Formula, Symmetry, System, Functional, Result
Gd2HfO5, Cmcm, "(100) surface, ending in Gd2HfO5 over Gd2HfO5, from the bulk band edges", r²SCAN, conduction band minimum below the vacuum level 1.12 eV
Mn2FeGa3, Cmce, (010) surface, r²SCAN, E_vac − E_F 4.59 eV
MgTaPtAu, P4mm, 1 + 1 superlattice, GGA-PBEsol, average volume per atom 16.3 Å^3/atom
Cs2CoCl4, Pnma, -, r²SCAN+U+rVV10, F_vib including zero-point energy at 50 K 21 meV per atom; F_vib including zero-point energy at 100 K 12 meV per atom; F_vib including zero-point energy at 200 K -18 meV per atom; F_vib including zero-point energy at 298 K -60 meV per atom; F_vib including zero-point energy at 600 K -233 meV per atom; F_vib including zero-point energy at 1000 K -521 meV per atom
Al4 Ca1 Ni2 Sc1, Amm2, -, GGA-PBEsol, average volume per atom 16.6 Å^3/atom
Ba1 Ga4 O7, C2/c, (110) facet, r²SCAN, specific surface energy 1.07 J/m^2
Cd3ZnS3Se, P3m1, -, MACE-MPA-0 (machine-learned potential), formation energy -0.65 eV/atom
Sb1 Te3, C2/m, -, r²SCAN+rVV10, average Bader charge of Sb 0.31 e; average Bader charge of Te -0.10 e